Calculated properties

When pyrochlore Pr2Zr2O7 is calculated with DFT-r2SCAN, the B/G ratio is 1.87, the longitudinal wave speed c_L is 6.97 km s⁻¹, the transverse sound velocity is 3.89 km s⁻¹, the Debye-averaged speed of sound is 4.33 km s⁻¹, the Debye temperature is 533 K and the lower limit of lattice thermal conductivity is 1.4 W/mK.
We ran r2SCAN+rVV10 on the iridium fluoride IrF5 (C2/c) and found that its B/G ratio is 1.57, its longitudinal wave speed c_L is 2.87 km s⁻¹, its transverse sound velocity is 1.68 km s⁻¹, its Debye-averaged speed of sound is 1.87 km s⁻¹, its Debye temperature is 239 K and its lower limit of lattice thermal conductivity is 0.64 W/mK.
When MgCu2Ag (Pmmn) is calculated with DFT-r2SCAN (remark: metallic, and in good metals electrons carry most of the heat), the B/G ratio is 3.35, the longitudinal wave speed c_L is 4.36 km s⁻¹, the transverse sound velocity is 2.02 km s⁻¹, the Debye-averaged speed of sound is 2.27 km s⁻¹, the Debye temperature is 277 K and the lower limit of lattice thermal conductivity is 0.79 W/mK.
When the Ca-Pd-Al compound Ca3Pd6Al2 (Im-3m) is calculated with DFT-r2SCAN (remark: metallic, and in good metals electrons carry most of the heat), the B/G ratio is 2.15, the longitudinal wave speed c_L is 4.73 km s⁻¹, the transverse sound velocity is 2.53 km s⁻¹, the Debye-averaged speed of sound is 2.83 km s⁻¹, the Debye temperature is 313 K and the lower limit of lattice thermal conductivity is 0.75 W/mK.
When the Mg-Pd-Au compound Mg8Pd2Au (C2/m) is calculated with DFT-r2SCAN (remark: metallic, and in good metals electrons carry most of the heat), the B/G ratio is 2.45, the longitudinal wave speed c_L is 4.25 km s⁻¹, the transverse sound velocity is 2.18 km s⁻¹, the Debye-averaged speed of sound is 2.45 km s⁻¹, the Debye temperature is 273 K and the lower limit of lattice thermal conductivity is 0.67 W/mK.
When Ba3Pt8Zn (R3m) is calculated with DFT-r2SCAN (remark: metallic, and in good metals electrons carry most of the heat), the B/G ratio is 3.67, the longitudinal wave speed c_L is 3.33 km s⁻¹, the transverse sound velocity is 1.49 km s⁻¹, the Debye-averaged speed of sound is 1.68 km s⁻¹, the Debye temperature is 183 K and the lower limit of lattice thermal conductivity is 0.47 W/mK.
We ran DFT-r2SCAN on Mn4As3P (Pmm2) (remark: metallic, and in good metals electrons carry most of the heat) and found that its B/G ratio is 1.50, its longitudinal wave speed c_L is 4.76 km s⁻¹, its transverse sound velocity is 2.83 km s⁻¹, its Debye-averaged speed of sound is 3.13 km s⁻¹, its Debye temperature is 365 K and its lower limit of lattice thermal conductivity is 0.89 W/mK.
We ran DFT-r2SCAN on ZrCoNiSi2 (I-4m2) (remark: metallic, and in good metals electrons carry most of the heat) and found that its B/G ratio is 1.73, its longitudinal wave speed c_L is 7.02 km s⁻¹, its transverse sound velocity is 4.01 km s⁻¹, its Debye-averaged speed of sound is 4.46 km s⁻¹, its Debye temperature is 557 K and its lower limit of lattice thermal conductivity is 1.5 W/mK.